ZrWSeTe3 (P3m1) | r²SCAN+SOC | density of states within about 0.2 eV of the Fermi energy 0.277 states/eV per atom
RbNaIn2Si2 (P4mm), on the lattice of KNaIn2Si2 | vdW-DF2 | density of states within about 0.2 eV of the Fermi energy 0.316 states/eV per atom
NiPtAl2 (Fm-3m) | PBEsol | density of states within about 0.2 eV of the Fermi energy 0.387 states/eV per atom | average band velocity magnitude at EF 7.971 10⁵ m/s | G_VRH 47.95 GPa | Hill-averaged Young's modulus 132.6 GPa | single-crystal elastic constant C11 206.2 GPa | single-crystal elastic constant C12 178.1 GPa
Pd3In2Ge (P6/mmm) | PBEsol | density of states within about 0.2 eV of the Fermi energy 0.536 states/eV per atom | G_VRH 37.46 GPa | Hill-averaged Young's modulus 101.7 GPa | single-crystal elastic constant C11 174.9 GPa | single-crystal elastic constant C12 112.5 GPa | single-crystal elastic constant C13 76.25 GPa
TaWSe3Te (P3m1), [0001]–[1-100] shear strain: +3% | HSE06+D3(BJ) | density of states within about 0.2 eV of the Fermi energy 0.428 states/eV per atom | elastic strain energy 1.297 meV per atom | shear stress component 0.626 GPa
Ag2In5 (C2/m) | r2SCAN | density of states within about 0.2 eV of the Fermi energy 0.391 states/eV per atom
Sc3Co2Al4 (P-6), spin-unpolarized | optB86b-vdW | density of states within about 0.2 eV of the Fermi energy 0.699 states/eV per atom
V3Te2Se4 (Cm), under uniaxial strain of -2% in the [010] direction | r²SCAN+D3(BJ) | density of states within about 0.2 eV of the Fermi energy 0.500 states/eV per atom | elastic strain energy 2.800 meV per atom | uniaxial stress (tension positive) -1.899 GPa